Formula, Space group, System, Theory, Remark, Formation enthalpy [eV]
Ca₄MgAg, P4/mmm, "neutral Ag self-interstitial (Agᵢ), 24-atom cell, from the pure elements", DFT-HSE06, doubtful: it includes the strain energy of another functional's geometry, 0.30
In₃NAsSb, Cm, "neutral In vacancy (V_In) (site 1 of 3), 36-atom cell, from the pure elements", DFT-PBEsol, -, 0.98
ZnMn2O4, I41/amd, "neutral Mn vacancy, Mn-rich", r2SCAN+U, -, 5.51
ordered In₀.₄Ga₀.₆P₀.₈As₀.₂, Cm, "neutral In vacancy (V_In) (next to 3 As and 1 P), 30-atom cell, from the pure elements", SCAN, doubtful: it includes the strain energy of another functional's geometry, 2.71